Calculations on Al2Mn (space group P4/mmm) with r2SCAN yield a volume per atom of 16 A^3/atom. With r2SCAN+U, we obtain for O5SiVZn (space group P-1) an E_VBM − E_VBM(opposite spin) of 1.28 eV and a spin splitting between the conduction band edges of 0.81 eV.